DFT (PBEsol) run on bismuth(III) oxide in R3̄c finished: lowest zone-centre optic mode frequency (negative when imaginary) = 78.59 cm^-1
PET-OMat-S+D3(BJ) (machine-learned potential) run on AsOF in P2₁ finished: lowest zone-centre optic mode frequency (negative when imaginary) = 65.41 cm^-1